| compound | space group | theory | result |
|---|---|---|---|
| zinc silicate | I$\bar{4}$2m, tetragonal | r2SCAN | 298 K rms displacement ⟨u_c²⟩^(1/2) of zinc atoms 0.098 angstrom; 298 K rms displacement ⟨u_⊥c²⟩^(1/2) of zinc atoms 0.082 angstrom; 298 K rms displacement ⟨u_c²⟩^(1/2) of silicon atoms 0.074 angstrom; 298 K rms displacement ⟨u_⊥c²⟩^(1/2) of silicon atoms 0.075 angstrom; 298 K rms displacement ⟨u_c²⟩^(1/2) of oxygen atoms 0.095 angstrom; 298 K rms displacement ⟨u_⊥c²⟩^(1/2) of oxygen atoms 0.087 angstrom |
| ordered Mg$_{0.5}$Zn$_{0.5}$MnO$_{3}$ | R3, rhombohedral | r2SCAN+U | 298 K rms displacement ⟨u_c²⟩^(1/2) of magnesium atoms 0.071 angstrom; 298 K rms displacement ⟨u_⊥c²⟩^(1/2) of magnesium atoms 0.070 angstrom; 298 K rms displacement ⟨u_c²⟩^(1/2) of zinc atoms 0.084 angstrom; 298 K rms displacement ⟨u_⊥c²⟩^(1/2) of zinc atoms 0.071 angstrom; 298 K rms displacement ⟨u_c²⟩^(1/2) of manganese atoms 0.058 angstrom; 298 K rms displacement ⟨u_⊥c²⟩^(1/2) of manganese atoms 0.053 angstrom |
| Ba$_{3}$CaMo$_{2}$O$_{9}$ | C2, monoclinic | r2SCAN+U | RMS atomic displacement (Ba, a axis, 298 K) 0.087 angstrom; square root of the b-axis mean-square displacement of Ba at 298 K 0.088 angstrom; 298 K rms displacement ⟨u_c²⟩^(1/2) of barium atoms 0.089 angstrom; RMS atomic displacement (Ca, a axis, 298 K) 0.067 angstrom; square root of the b-axis mean-square displacement of Ca at 298 K 0.065 angstrom; 298 K rms displacement ⟨u_c²⟩^(1/2) of calcium atoms 0.065 angstrom |
| BaSrMg2F8 | I-4 | r2SCAN | 298 K rms displacement ⟨u_c²⟩^(1/2) of fluorine atoms 0.143 angstrom; 298 K rms displacement ⟨u_⊥c²⟩^(1/2) of fluorine atoms 0.159 angstrom |
| LiNdGeO$_{4}$ | Pbcn, orthorhombic | r2SCAN | RMS atomic displacement (Ge, a axis, 298 K) 0.056 angstrom; square root of the b-axis mean-square displacement of Ge at 298 K 0.065 angstrom; 298 K rms displacement ⟨u_c²⟩^(1/2) of germanium atoms 0.064 angstrom; RMS atomic displacement (O, a axis, 298 K) 0.081 angstrom; square root of the b-axis mean-square displacement of O at 298 K 0.086 angstrom; 298 K rms displacement ⟨u_c²⟩^(1/2) of oxygen atoms 0.080 angstrom |
| Sc$_{3}$VO$_{6}$ | R$\bar{3}$, rhombohedral | r2SCAN+U | 298 K rms displacement ⟨u_c²⟩^(1/2) of scandium atoms 0.066 angstrom; 298 K rms displacement ⟨u_⊥c²⟩^(1/2) of scandium atoms 0.063 angstrom; 298 K rms displacement ⟨u_c²⟩^(1/2) of vanadium atoms 0.063 angstrom; 298 K rms displacement ⟨u_⊥c²⟩^(1/2) of vanadium atoms 0.058 angstrom; 298 K rms displacement ⟨u_c²⟩^(1/2) of oxygen atoms 0.079 angstrom; 298 K rms displacement ⟨u_⊥c²⟩^(1/2) of oxygen atoms 0.075 angstrom |
| KCrV2O7 | P2/c | r2SCAN+U | RMS atomic displacement (K, a axis, 298 K) 0.146 angstrom; square root of the b-axis mean-square displacement of K at 298 K 0.129 angstrom; 298 K rms displacement ⟨u_c²⟩^(1/2) of potassium atoms 0.130 angstrom; RMS atomic displacement (Cr, a axis, 298 K) 0.080 angstrom; square root of the b-axis mean-square displacement of Cr at 298 K 0.059 angstrom; 298 K rms displacement ⟨u_c²⟩^(1/2) of chromium atoms 0.059 angstrom |
| Ca$_{2}$Cr$_{2}$O$_{5}$ | Ima2, orthorhombic | r2SCAN+U | RMS atomic displacement (Ca, a axis, 298 K) 0.073 angstrom; square root of the b-axis mean-square displacement of Ca at 298 K 0.080 angstrom; 298 K rms displacement ⟨u_c²⟩^(1/2) of calcium atoms 0.096 angstrom; RMS atomic displacement (Cr, a axis, 298 K) 0.066 angstrom; square root of the b-axis mean-square displacement of Cr at 298 K 0.063 angstrom; 298 K rms displacement ⟨u_c²⟩^(1/2) of chromium atoms 0.066 angstrom |
| Li$_{2}$VBr$_{4}$ | Cmmm, orthorhombic | r2SCAN+U | RMS atomic displacement (Br, a axis, 298 K) 0.127 angstrom; square root of the b-axis mean-square displacement of Br at 298 K 0.124 angstrom; 298 K rms displacement ⟨u_c²⟩^(1/2) of bromine atoms 0.121 angstrom |
| La$_{3}$BiO$_{3}$ | C2/m, monoclinic | r2SCAN | RMS atomic displacement (La, a axis, 298 K) 0.087 angstrom; square root of the b-axis mean-square displacement of La at 298 K 0.078 angstrom; 298 K rms displacement ⟨u_c²⟩^(1/2) of lanthanum atoms 0.087 angstrom; RMS atomic displacement (Bi, a axis, 298 K) 0.095 angstrom; square root of the b-axis mean-square displacement of Bi at 298 K 0.087 angstrom; 298 K rms displacement ⟨u_c²⟩^(1/2) of bismuth atoms 0.095 angstrom |
| Tl2CdSnTe4 | I-42m | r2SCAN+rVV10 | 298 K rms displacement ⟨u_c²⟩^(1/2) of thallium atoms 0.194 angstrom; 298 K rms displacement ⟨u_⊥c²⟩^(1/2) of thallium atoms 0.208 angstrom; 298 K rms displacement ⟨u_c²⟩^(1/2) of cadmium atoms 0.118 angstrom; 298 K rms displacement ⟨u_⊥c²⟩^(1/2) of cadmium atoms 0.177 angstrom; 298 K rms displacement ⟨u_c²⟩^(1/2) of tin atoms 0.112 angstrom; 298 K rms displacement ⟨u_⊥c²⟩^(1/2) of tin atoms 0.140 angstrom |
| SnSb$_{2}$Te$_{4}$ | R$\bar{3}$m, rhombohedral | r2SCAN+rVV10 | 298 K rms displacement ⟨u_c²⟩^(1/2) of tin atoms 0.145 angstrom; 298 K rms displacement ⟨u_⊥c²⟩^(1/2) of tin atoms 0.125 angstrom; 298 K rms displacement ⟨u_c²⟩^(1/2) of antimony atoms 0.140 angstrom; 298 K rms displacement ⟨u_⊥c²⟩^(1/2) of antimony atoms 0.124 angstrom; 298 K rms displacement ⟨u_c²⟩^(1/2) of tellurium atoms 0.113 angstrom; 298 K rms displacement ⟨u_⊥c²⟩^(1/2) of tellurium atoms 0.110 angstrom |
| BaNi(PO$_{4}$)$_{2}$ | P$\bar{3}$, trigonal | r2SCAN+U | 298 K rms displacement ⟨u_c²⟩^(1/2) of barium atoms 0.097 angstrom; 298 K rms displacement ⟨u_⊥c²⟩^(1/2) of barium atoms 0.086 angstrom; 298 K rms displacement ⟨u_c²⟩^(1/2) of nickel atoms 0.066 angstrom; 298 K rms displacement ⟨u_⊥c²⟩^(1/2) of nickel atoms 0.054 angstrom; 298 K rms displacement ⟨u_c²⟩^(1/2) of phosphorus atoms 0.070 angstrom; 298 K rms displacement ⟨u_⊥c²⟩^(1/2) of phosphorus atoms 0.061 angstrom |
| γ-BiB3O6 | P21/c | r2SCAN | RMS atomic displacement (Bi, a axis, 298 K) 0.071 angstrom; square root of the b-axis mean-square displacement of Bi at 298 K 0.082 angstrom; 298 K rms displacement ⟨u_c²⟩^(1/2) of bismuth atoms 0.079 angstrom; RMS atomic displacement (B, a axis, 298 K) 0.058 angstrom; square root of the b-axis mean-square displacement of B at 298 K 0.061 angstrom; 298 K rms displacement ⟨u_c²⟩^(1/2) of boron atoms 0.062 angstrom |
| CdThMo$_{3}$O$_{12}$ | P6$_{3}$/m, hexagonal | r2SCAN | 298 K rms displacement ⟨u_c²⟩^(1/2) of cadmium atoms 0.075 angstrom; 298 K rms displacement ⟨u_⊥c²⟩^(1/2) of cadmium atoms 0.105 angstrom; 298 K rms displacement ⟨u_c²⟩^(1/2) of thorium atoms 0.070 angstrom; 298 K rms displacement ⟨u_⊥c²⟩^(1/2) of thorium atoms 0.079 angstrom; 298 K rms displacement ⟨u_c²⟩^(1/2) of molybdenum atoms 0.084 angstrom; 298 K rms displacement ⟨u_⊥c²⟩^(1/2) of molybdenum atoms 0.083 angstrom |
| MgTe | R-3m | r2SCAN+rVV10 | 298 K rms displacement ⟨u_c²⟩^(1/2) of magnesium atoms 0.155 angstrom; 298 K rms displacement ⟨u_⊥c²⟩^(1/2) of magnesium atoms 0.139 angstrom; 298 K rms displacement ⟨u_c²⟩^(1/2) of tellurium atoms 0.141 angstrom; 298 K rms displacement ⟨u_⊥c²⟩^(1/2) of tellurium atoms 0.134 angstrom |
| double perovskite Sr$_{2}$MnUO$_{6}$ | - | r2SCAN+U | RMS atomic displacement (Sr, a axis, 298 K) 0.088 angstrom; square root of the b-axis mean-square displacement of Sr at 298 K 0.090 angstrom; 298 K rms displacement ⟨u_c²⟩^(1/2) of strontium atoms 0.089 angstrom; RMS atomic displacement (Mn, a axis, 298 K) 0.077 angstrom; square root of the b-axis mean-square displacement of Mn at 298 K 0.076 angstrom; 298 K rms displacement ⟨u_c²⟩^(1/2) of manganese atoms 0.075 angstrom |
| orthorhombic praseodymium borate | - | r2SCAN | RMS atomic displacement (O, a axis, 298 K) 0.096 angstrom; square root of the b-axis mean-square displacement of O at 298 K 0.082 angstrom; 298 K rms displacement ⟨u_c²⟩^(1/2) of oxygen atoms 0.083 angstrom |
| BaRhIn$_{2}$ | Cmcm, orthorhombic | r2SCAN | RMS atomic displacement (Ba, a axis, 298 K) 0.119 angstrom; square root of the b-axis mean-square displacement of Ba at 298 K 0.106 angstrom; 298 K rms displacement ⟨u_c²⟩^(1/2) of barium atoms 0.110 angstrom; RMS atomic displacement (Rh, a axis, 298 K) 0.101 angstrom; square root of the b-axis mean-square displacement of Rh at 298 K 0.115 angstrom; 298 K rms displacement ⟨u_c²⟩^(1/2) of rhodium atoms 0.098 angstrom |
| BaAgScTe$_{3}$ | Cmcm, orthorhombic | r2SCAN+rVV10 | RMS atomic displacement (Sc, a axis, 298 K) 0.111 angstrom; square root of the b-axis mean-square displacement of Sc at 298 K 0.113 angstrom; 298 K rms displacement ⟨u_c²⟩^(1/2) of scandium atoms 0.114 angstrom; RMS atomic displacement (Te, a axis, 298 K) 0.107 angstrom; square root of the b-axis mean-square displacement of Te at 298 K 0.109 angstrom; 298 K rms displacement ⟨u_c²⟩^(1/2) of tellurium atoms 0.104 angstrom |
| Cs$_{2}$BeSe$_{2}$ | Cmmm, orthorhombic | r2SCAN+rVV10 | RMS atomic displacement (Cs, a axis, 298 K) 0.225 angstrom; square root of the b-axis mean-square displacement of Cs at 298 K 0.175 angstrom; 298 K rms displacement ⟨u_c²⟩^(1/2) of cesium atoms 0.186 angstrom; RMS atomic displacement (Be, a axis, 298 K) 0.188 angstrom; square root of the b-axis mean-square displacement of Be at 298 K 0.156 angstrom; 298 K rms displacement ⟨u_c²⟩^(1/2) of beryllium atoms 0.170 angstrom |
| ScAl(BO$_{3}$)$_{2}$ | R$\bar{3}$, rhombohedral | r2SCAN | 298 K rms displacement ⟨u_c²⟩^(1/2) of oxygen atoms 0.075 angstrom; 298 K rms displacement ⟨u_⊥c²⟩^(1/2) of oxygen atoms 0.062 angstrom |
| MgScCrS4 | Imma | r2SCAN | RMS atomic displacement (Cr, a axis, 298 K) 0.079 angstrom; square root of the b-axis mean-square displacement of Cr at 298 K 0.084 angstrom; 298 K rms displacement ⟨u_c²⟩^(1/2) of chromium atoms 0.082 angstrom; RMS atomic displacement (S, a axis, 298 K) 0.087 angstrom; square root of the b-axis mean-square displacement of S at 298 K 0.091 angstrom; 298 K rms displacement ⟨u_c²⟩^(1/2) of sulfur atoms 0.089 angstrom |
| RbMnF$_{4}$·H$_{2}$O | C2/c, monoclinic | r2SCAN+U | RMS atomic displacement (F, a axis, 298 K) 0.141 angstrom; square root of the b-axis mean-square displacement of F at 298 K 0.160 angstrom; 298 K rms displacement ⟨u_c²⟩^(1/2) of fluorine atoms 0.171 angstrom |
| ZrFe$_{4}$Si$_{2}$ | Pnnm, orthorhombic | r2SCAN | RMS atomic displacement (Zr, a axis, 298 K) 0.076 angstrom; square root of the b-axis mean-square displacement of Zr at 298 K 0.066 angstrom; 298 K rms displacement ⟨u_c²⟩^(1/2) of zirconium atoms 0.076 angstrom; RMS atomic displacement (Fe, a axis, 298 K) 0.069 angstrom; square root of the b-axis mean-square displacement of Fe at 298 K 0.070 angstrom; 298 K rms displacement ⟨u_c²⟩^(1/2) of iron atoms 0.062 angstrom |
| AgAuSe | P2$_{1}$, monoclinic | r2SCAN+rVV10 | RMS atomic displacement (Se, a axis, 298 K) 0.135 angstrom; square root of the b-axis mean-square displacement of Se at 298 K 0.128 angstrom; 298 K rms displacement ⟨u_c²⟩^(1/2) of selenium atoms 0.139 angstrom |
| AuP | Imma, orthorhombic | r2SCAN | RMS atomic displacement (Au, a axis, 298 K) 0.131 angstrom; square root of the b-axis mean-square displacement of Au at 298 K 0.099 angstrom; 298 K rms displacement ⟨u_c²⟩^(1/2) of gold atoms 0.143 angstrom; RMS atomic displacement (P, a axis, 298 K) 0.094 angstrom; square root of the b-axis mean-square displacement of P at 298 K 0.084 angstrom; 298 K rms displacement ⟨u_c²⟩^(1/2) of phosphorus atoms 0.121 angstrom |
| indium tantalate | Pnc2, orthorhombic | r2SCAN | RMS atomic displacement (O, a axis, 298 K) 0.074 angstrom; square root of the b-axis mean-square displacement of O at 298 K 0.077 angstrom; 298 K rms displacement ⟨u_c²⟩^(1/2) of oxygen atoms 0.076 angstrom |
| C54-titanium disilicide | - | r2SCAN | RMS atomic displacement (Ti, a axis, 298 K) 0.052 angstrom; square root of the b-axis mean-square displacement of Ti at 298 K 0.059 angstrom; 298 K rms displacement ⟨u_c²⟩^(1/2) of titanium atoms 0.053 angstrom; RMS atomic displacement (Si, a axis, 298 K) 0.069 angstrom; square root of the b-axis mean-square displacement of Si at 298 K 0.077 angstrom; 298 K rms displacement ⟨u_c²⟩^(1/2) of silicon atoms 0.064 angstrom |
| Ba$_{2}$Y(BO$_{3}$)$_{2}$Cl | P2$_{1}$/m, monoclinic | r2SCAN | RMS atomic displacement (B, a axis, 298 K) 0.079 angstrom; square root of the b-axis mean-square displacement of B at 298 K 0.083 angstrom; 298 K rms displacement ⟨u_c²⟩^(1/2) of boron atoms 0.088 angstrom; RMS atomic displacement (O, a axis, 298 K) 0.096 angstrom; square root of the b-axis mean-square displacement of O at 298 K 0.097 angstrom; 298 K rms displacement ⟨u_c²⟩^(1/2) of oxygen atoms 0.116 angstrom |
| Y$_{3}$TaO$_{7}$ | P$\bar{1}$, triclinic | r2SCAN | RMS atomic displacement (Y, a axis, 298 K) 0.064 angstrom; square root of the b-axis mean-square displacement of Y at 298 K 0.067 angstrom; 298 K rms displacement ⟨u_c²⟩^(1/2) of yttrium atoms 0.072 angstrom; RMS atomic displacement (Ta, a axis, 298 K) 0.053 angstrom; square root of the b-axis mean-square displacement of Ta at 298 K 0.060 angstrom; 298 K rms displacement ⟨u_c²⟩^(1/2) of tantalum atoms 0.058 angstrom |
| Ga$_{4}$V$_{2}$O$_{9}$ | P$\bar{3}$c1, trigonal | r2SCAN+U | 298 K rms displacement ⟨u_c²⟩^(1/2) of gallium atoms 0.066 angstrom; 298 K rms displacement ⟨u_⊥c²⟩^(1/2) of gallium atoms 0.063 angstrom; 298 K rms displacement ⟨u_c²⟩^(1/2) of vanadium atoms 0.059 angstrom; 298 K rms displacement ⟨u_⊥c²⟩^(1/2) of vanadium atoms 0.062 angstrom; 298 K rms displacement ⟨u_c²⟩^(1/2) of oxygen atoms 0.074 angstrom; 298 K rms displacement ⟨u_⊥c²⟩^(1/2) of oxygen atoms 0.071 angstrom |